SnPb2Si13 [P-42m], +1.2% biaxial strain in the (001) plane
functional: M06-SX
computed smallest direct gap: 0.205 eV

GaIn2Zn2 [P4/mbm]
functional: r²SCAN
absorption of a small sphere in water (400 to 700 nm): 3.2 μm²/μm³
absorption of a small sphere in water (700 to 1350 nm): 0.82 μm²/μm³

B7N2P4As [R3m]
functional: GGA-PBEsol
remark: without LO-TO splitting
top optical phonon: 995 cm⁻¹

Sn3AgCa2 [Cm]
functional: r²SCAN
shear modulus: 14.0 GPa
Young's modulus: 38.3 GPa
Poisson ratio: 0.37
density: 5.69 g/cm³
hydrostatic bulk modulus: 47.4 GPa
universal anisotropy index: 3.0

InFeLa2O6 [P2_1/c]
functional: r2SCAN+U
distance to the next valence band of its spin: 0.16 eV

GaCoSe3 [P2_1]
functional: r2SCAN+rVV10
largest atomic moment: 2.33 μB
magnetisation: 0.00 T
lead of parallel spins over the best other order: -66 meV per magnetic atom

V2MgO2F8 [C2/m], (001) biaxial strain, ε = +1%
functional: HSE06+D3
computed smallest direct gap: 5.491 eV
energy relative to the unstrained cell: 0.358 meV/atom
mean in-plane stress, positive in tension: 0.796 GPa

BaAl2H8 (barium tetrahydroaluminate) [R-3m]
functional: r²SCAN
electron density of states mass: 0.57 m_e
effective density of conduction states at 300 K: 1.1e+19 per cm³
distance to the next conduction band: 0.64 eV
hole mass: 1.3 m_e
hole density of states mass: 5.3 m_e
effective density of valence states at 300 K: 3.1e+20 per cm³

K2UBr5 [Pnma]
functional: r2SCAN+U shifted to the HSE06 gap
refractive index at 589 nm (along a): 1.86
refractive index at 589 nm (along b): 1.87
refractive index at 589 nm (along c): 1.88

AuHfSc [C2/m]
functional: r²SCAN
electrons per atom (filled shells, Sc 3d): 1.8
band centre from the Fermi level (filled shells, Sc 3d): -1.96 eV
electrons per atom (filled shells, Hf 5d): 3.2
band centre from the Fermi level (filled shells, Hf 5d): -1.80 eV
electrons per atom (filled shells, Au 5d): 9.5
band centre from the Fermi level (filled shells, Au 5d): -5.35 eV

Sn3Pd4SrBa2 [P-4m2]
functional: r²SCAN
states at the Fermi level per eV per atom of its element (Ba 5d): 0.65
states at the Fermi level per eV per atom of its element (Sr 4d): 0.38
states at the Fermi level per eV per atom of its element (Pd 4d): 0.26
states at the Fermi level per eV per atom of its element (Sn 5s): 0.047
states at the Fermi level per eV per atom of its element (Sn 5p): 0.78

Au3SbS3 [R3c], p-type conduction
functional: HSE06+SOC
highest power factor over relaxation time (with a coefficient of at least 100 microvolt per K, 300 K): 3.0 ×10¹⁰ W/(m K² s)

Al3Y2Si2 [C2/m]
functional: r²SCAN
electron phonon coupling lambda: 0.27
three lowest branches share of lambda: 23 %
superconducting temperature: 0.00 K
superconducting temperature anisotropic: 0.00 K
Sommerfeld coefficient with phonon enhancement: 5.6 mJ/(K² mol of formula units)
states of both spins at Fermi level: 0.27 per eV per atom

C4H14GaN [Pnma]
functional: r2SCAN+SOC
valence spin splitting: 0.00 meV
valence spin splitting coefficient α: 0.00 eV Å
conduction spin splitting: 0.00 meV
conduction spin splitting coefficient α: 0.00 eV Å

MnCr3O8 [Cm]
functional: HSE
energy of formation: -1.72 eV per atom

V3FeO8 [Cm]
functional: r2SCAN+U and HSE06
largest shear thickness coupling k2: 1.0 %
largest clamped film e31f: 0.60 C/m²
largest harvesting figure: 1.4 GPa

SnCs4Br6 [R-3c]
functional: r²SCAN
bulk modulus: 12 GPa

sphalerite-type cadmium telluride, Sb incorporated on the Te sublattice, under the most favorable growth conditions for the defect
functional: r2SCAN+rVV10 with HSE06 band edges
remark: further charges may be stable
formation energy with Fermi level at valence band top (charge +1): 1.09 eV
formation energy with Fermi level at valence band top (charge 0): 0.91 eV
formation energy with Fermi level at valence band top (charge -1): 1.43 eV

ordered Cd0.4Zn0.6S0.4Se0.6 [R3m], (11-20) biaxial strain, ε = -1%
functional: HSE
lowest optical phonon at the zone centre (negative if imaginary): 30.41 cm⁻¹

Ni2Cu5Ga [Pbam]
functional: r²SCAN
mean Bader charge (Ni): -0.13 e
mean Bader charge (Cu): -0.02 e
mean Bader charge (Ga): 0.34 e

NaB15 [I2_12_12_1]
functional: r²SCAN
field gradient Vzz (Na): 1.10 ×10²¹ V/m²
field gradient's asymmetry (Na): 0.52
quadrupole coupling size (Na): 2.78 MHz
highest NQR line (Na): 1.45 MHz

Sc5Si2Bi [Fmmm], Zn incorporated on the Si sublattice, substitution level 1/8
functional: SevenNet-l3i5 (machine-learned potential)
remark: doubtful: it relaxed to a cell whose proportions differ from the given one's by over 8%
substitution energy: 1.28 eV

Pd2Pt2Sn [C2/m], 119Sn Mössbauer spectrum
functional: r²SCAN
isomer shift against CaSnO3 or SnO2 (Sn): 1.23 mm/s
quadrupole splitting (Sn): 0.23 mm/s
field gradient Vzz (Sn): -2.77 ×10²¹ V/m²
field gradient's asymmetry (Sn): 0.07

YCoGe2 [Cmcm]
functional: r²SCAN
volume: 17.5 Å³ per atom

Sc3BiTe2 [Immm], neutral Te monovacancy, Te-rich chemical potentials
functional: r2SCAN+rVV10
defect formation energy: 3.36 eV

Dy3Sb5O12 [I-43m], (100)-oriented surface
functional: r²SCAN
remark: 4f levels left out
surface ionization energy: 5.04 eV

In2AgIr2La5 [P4/mbm]
functional: r²SCAN
volume: 28.8 Å³ per atom

RuNb2Ta [F-43m]
functional: r²SCAN
plasma frequency: 5.79 eV
rms Fermi velocity: 6.13 ×10⁵ m/s
resistivity times mean free path: 9.67 ×10⁻¹⁶ Ω m²

Mg3AlSb3 [Pnma]
functional: r²SCAN
nearest neighbours (Al–Sb): 2.67 Å
nearest neighbours (Mg–Sb): 2.83 Å

GaCu2Ti3 [P4/mmm], (101)-oriented surface, film 10.8 angstroms in thickness
functional: HSE
work function: 3.87 eV

SrBi6O20P4 [P-1], bismuth–strontium anti-site defect pair, charge: 0
functional: r²SCAN
energy to exchange two nearby atoms: 0.26 eV

ScIn3Se6 [R3]
functional: SevenNet-l3i5 (machine-learned potential)
lowest optical phonon at the zone centre (negative if imaginary): 37.00 cm⁻¹